compound; symmetry; method; volume of the conventional unit cell [Å³]; number of formula units Z
ScPO4 (scandium orthophosphate); No. 82; SevenNet-l3i5 (machine-learned potential); 265.4; 2
zinc-blende hafnium monocarbide; No. 216; DFT-PBE; 128.1; 4